Simulation summary

compound; space group; method; result
rocksalt HfC; -; PBE; "unit cell volume (8 atoms) 100.3 Å³; volume per atom 12.54 Å³"
Sc2CoIn; P4/mmm, tetragonal; r2SCAN; unit-cell volume (Z = 1) 76.32 Å³
ZrTa2GaC2; P63mc, hexagonal; r2SCAN; volume of the conventional unit cell (Z = 2) 167.4 Å³
Ir3SiO8; Immm; r2SCAN+rVV10; unit cell volume (24 atoms) 237.2 Å³